| Compound | Symmetry | Theory | Result |
|---|---|---|---|
| K4Y3MnTe8 | R-3m, #166 | r2SCAN+rVV10 | sizes of spin moments (with spin-orbit coupling, Mn) 4.33 μB; net spin moment (with spin-orbit coupling) 4.13 μB per formula unit |
| Gd3Ni8Sn4 | P63mc | r2SCAN meta-GGA | sizes of spin moments (with spin-orbit coupling, Gd) 7.11 μB; net spin moment (with spin-orbit coupling) 23.71 μB per formula unit |
| In2IrO6 | Pnnm, #58 | r2SCAN meta-GGA | sizes of spin moments (with spin-orbit coupling, Ir) 0.95 μB |
| Eu3ReO6(BO3) | P63, #173 | r2SCAN meta-GGA | sizes of spin moments (with spin-orbit coupling, Eu) 6.16 μB; net spin moment (with spin-orbit coupling) 18.92 μB per formula unit |
| RbTlTcBr6 | C2/c, #15 | r2SCAN+rVV10 | sizes of spin moments (with spin-orbit coupling, Tc) 2.14 μB |
| Tl2PuO2F4 | C2/m, #12 | r2SCAN+U | sizes of spin moments (with spin-orbit coupling, Pu) 1.54 μB; net spin moment (with spin-orbit coupling) 1.87 μB per formula unit |
| Na3AuIn3O8 | C2/m, #12 | r2SCAN meta-GGA | sizes of spin moments (with spin-orbit coupling, Au) 0.30 μB |
| Hf2FePd | P4/mmm | r2SCAN meta-GGA | sizes of spin moments (with spin-orbit coupling, Hf) 0.23 μB; sizes of spin moments (with spin-orbit coupling, Fe) 1.73 μB |
| CoIr5Al6 | Cmmm, #65 | r2SCAN meta-GGA | sizes of spin moments (with spin-orbit coupling, Co) 1.14 μB; net spin moment (with spin-orbit coupling) 0.79 μB per formula unit |
| BiMnCl6 | C2, #5 | r2SCAN+U+rVV10 | sizes of spin moments (with spin-orbit coupling, Mn) 3.76 μB; net spin moment (with spin-orbit coupling) 4.00 μB per formula unit |
| Zr2CoIr2CuAl2 | P-4m2, #115 | r2SCAN meta-GGA | sizes of spin moments (with spin-orbit coupling, Co) 1.58 μB |
| Rb3ReF8 | P63mc, #186 | r2SCAN meta-GGA | sizes of spin moments (with spin-orbit coupling, Re) 0.96 μB; net spin moment (with spin-orbit coupling) 1.97 μB per formula unit |
| KGdTa2O7 | P4/mmm | r2SCAN meta-GGA | sizes of spin moments (with spin-orbit coupling, Gd) 6.91 μB |
| Tl2ScPaSe4 | P2/m, #10 | r2SCAN+rVV10 | sizes of spin moments (with spin-orbit coupling, Sc) 0.18 μB; sizes of spin moments (with spin-orbit coupling, Pa) 1.02 μB; net spin moment (with spin-orbit coupling) 1.84 μB per formula unit |
| PuRuAsH2 | Cmcm, #63 | r2SCAN meta-GGA | sizes of spin moments (with spin-orbit coupling, Pu) 4.19 μB; net spin moment (with spin-orbit coupling) 5.11 μB per formula unit |
| ordered Rb0.5Li0.5NpTe2 | Cmcm, #63 | r2SCAN+rVV10 | sizes of spin moments (with spin-orbit coupling, Np) 3.70 μB |
| TlNpO3 | P4/mbm | r2SCAN+U | sizes of spin moments (with spin-orbit coupling, Np) 1.63 μB |
| TlPuO | P4/nmm, #129 | r2SCAN meta-GGA | sizes of spin moments (with spin-orbit coupling, Pu) 4.16 μB; net spin moment (with spin-orbit coupling) 4.87 μB per formula unit |
| NiRh9Ir2 | P4/mmm | r2SCAN meta-GGA | sizes of spin moments (with spin-orbit coupling, Ni) 0.87 μB |
| V4SbSe8 | I-4m2 | r2SCAN meta-GGA | sizes of spin moments (with spin-orbit coupling, V) 1.83 μB; net spin moment (with spin-orbit coupling) 7.80 μB per formula unit |
| Cs2ReF7 | C2/c, #15 | r2SCAN meta-GGA | sizes of spin moments (with spin-orbit coupling, Re) 0.96 μB; net spin moment (with spin-orbit coupling) 1.96 μB per formula unit |
| CsKPuF6 | P-31c, #163 | r2SCAN meta-GGA | sizes of spin moments (with spin-orbit coupling, Pu) 3.36 μB; net spin moment (with spin-orbit coupling) 3.86 μB per formula unit |
| K2ThPuSe4 | P2/m | r2SCAN+rVV10 | sizes of spin moments (with spin-orbit coupling, Pu) 5.00 μB |
| YBiIrO6 | P-31c | r2SCAN meta-GGA | sizes of spin moments (with spin-orbit coupling, Ir) 0.95 μB; sizes of spin moments (with spin-orbit coupling, O) 0.14 μB |
| Li2MnNpO6 | P1, #1 | r2SCAN+U | sizes of spin moments (with spin-orbit coupling, Mn) 3.29 μB; sizes of spin moments (with spin-orbit coupling, Np) 0.18 μB; net spin moment (with spin-orbit coupling) 3.99 μB per formula unit |
| BaGdCuTe3 | Cmcm, #63 | r2SCAN+rVV10 | sizes of spin moments (with spin-orbit coupling, Gd) 6.99 μB |
| Cs4CaPu3O12 | R-3, #148 | r2SCAN+U | sizes of spin moments (with spin-orbit coupling, Pu) 1.79 μB; net spin moment (with spin-orbit coupling) 5.60 μB per formula unit |
| Sc4ZnC2Sb | P-6m2, #187 | r2SCAN meta-GGA | sizes of spin moments (with spin-orbit coupling, Zn) 0.18 μB; net spin moment (with spin-orbit coupling) 1.21 μB per formula unit |
| MnRhPt2 | P4/mmm, #123 | r2SCAN meta-GGA | sizes of spin moments (with spin-orbit coupling, Mn) 3.97 μB |
| AcFeTcO6 | P312, #149 | r2SCAN+U | sizes of spin moments (with spin-orbit coupling, Fe) 3.96 μB; sizes of spin moments (with spin-orbit coupling, Tc) 0.52 μB |
| Ti2FeCoSb2 | P-4m2, #115 | r2SCAN meta-GGA | sizes of spin moments (with spin-orbit coupling, Ti) 0.46 μB; sizes of spin moments (with spin-orbit coupling, Fe) 1.84 μB |
| HfTiSb | Pnma, #62 | r2SCAN meta-GGA | sizes of spin moments (with spin-orbit coupling, Ti) 0.56 μB |